DFT results

Sr$_3$Si$_2$P$_4$ in #15 (temp. 300 K) was studied in r2SCAN+rVV10, where its 50% quantile of the κ$_L$-weighted phonon frequency distribution equals 46 cm-1 and its 90% quantile of the κ$_L$-weighted phonon frequency distribution equals 115 cm-1.

Within r2SCAN+rVV10 with HSE06 band edges, Li substituting for Cd in CdAlAsSe in #160 (at the chemical potential limit most favorable to the defect) (remark: further charges may be stable) is found to have a defect formation energy at the valence band maximum (q = 0) of 1.07 eV and a defect formation energy at the valence band maximum (q = -1) of 1.53 eV.

Holes in PtSnO4 in I41md was studied in r2SCAN with spin–orbit coupling (remark: The undoped crystal's own electrons and holes change the coefficient by 10 μV/K or more up to 10¹⁸ per cm³ at 900 K, and the second set's often at heavier doping and lower temperature too. Those values hang on the gap, and on giving electrons and holes the same relaxation time. r2SCAN usually makes a gap too narrow. HSE06 gives these bands a gap of 2.63 eV), where its Seebeck coefficient S at T = 900 K and doping concentration 1e+18 cm⁻³ equals 491 μV K⁻¹, its Seebeck coefficient S at T = 900 K and doping concentration 1e+19 cm⁻³ equals 628 μV K⁻¹, its Seebeck coefficient S at T = 900 K and doping concentration 1e+20 cm⁻³ equals 434 μV K⁻¹ and its Seebeck coefficient S at T = 900 K and doping concentration 1e+21 cm⁻³ equals 235 μV K⁻¹.

Within HSE06, CaPtN in #131 (+1.5% (110) biaxial strain) is found to have a lowest optical phonon frequency at Γ (imaginary shown as negative) of 56.95 cm-1.

FeRh$_2$Pt$_3$ in #156 was studied in PBEsol, where its magnetization M equals 0.44 μ_B/atom.

a Cd$_2$GeS$_4$(100) slab in #121 was studied in r2SCAN, where its surface energy σ equals 0.38 J/m^2.

Within HSE06, H at an interstitial site adjacent to Y substituting for Zr in HZO in #7 (long-range-ordered alloy) is found to have a donor level (+/0) above E$_v$ of 0.47 eV, a donor ionization energy (+/0) of 5.11 eV, a transition level (0/2−) above E$_v$ of 4.03 eV and a transition level (0/2−) below E$_c$ of 1.55 eV.

Within r2SCAN, Cs$_2$LiNd(BO$_3$)$_2$ in #57 is found to have an incompressibility of 58 GPa.

WMnFeGa in P-43m was studied in N12, where its ΔE$_f$ equals -0.23 eV atom⁻¹.

BaCaMgSbP in #36 was studied in r2SCAN+rVV10, where its density of states effective mass for electrons equals 0.51 mₑ, its effective density of states at the conduction band edge at 300 K equals 9.1e+18 per cm³, its gap to the next-higher conduction band equals 0.83 eV, its hole mass equals 0.71 mₑ, its hole density-of-states effective mass equals 0.97 mₑ and its hole effective density of states (Nv) at 300 K equals 2.4e+19 per cm³.

Zr$_5$Nb in #65 was studied in r2SCAN, where its bulk resistivity times mean free path along the axis where the product is largest equals 11.6 ×10⁻¹⁶ Ω m².

Within r2SCAN+rVV10 shifted to the HSE06 gap, AuAlTe$_2$ in #1 is found to have a calculated absorption onset relative to the band gap of 0.35 eV, a direct optical absorption onset E$_{onset}$ at 10 μm⁻¹ of 2.45 eV, a linear absorption coefficient (direct transitions, 589 nm) of 2.6 per μm and a η$_{max}$ of an ideal 0.5 μm thick solar cell (direct transitions only) of 19.6 %.

Mn3Co4Ga in I4/mmm was studied in r2SCAN, where its avg. on-site spring constant k of Mn equals 199 N/m, its avg. on-site spring constant k of Co equals 179 N/m and its avg. on-site spring constant k of Ga equals 162 N/m.

V$_2$CrFe$_9$ in #123 was studied in PBEsol (remark: doubtful: it relaxed to a cell whose proportions differ from the given one's by over 8%), where its lowest optical phonon frequency at Γ (imaginary shown as negative) equals 124.3 cm-1.

Zr2Co2Au in P4/mbm was studied in r2SCAN, where its magnitude of the Co quadrupole coupling constant equals 38.9 MHz and its maximum cobalt nuclear quadrupole resonance (NQR) frequency equals 7.74 MHz.

Ba$_3$SnNb$_2$O$_9$ in #164 was studied in r2SCAN shifted to the HSE06 gap, where its RI (long-wavelength limit) equals 2.30, its high-frequency dielectric constant equals 5.29, its refractive index at 589 nm equals 2.54, its birefringence in the long-wavelength limit equals 0.058, its birefringence at 589 nm equals 0.021 and its direct optical absorption onset E$_{onset}$ at 1 μm⁻¹ equals 2.17 eV.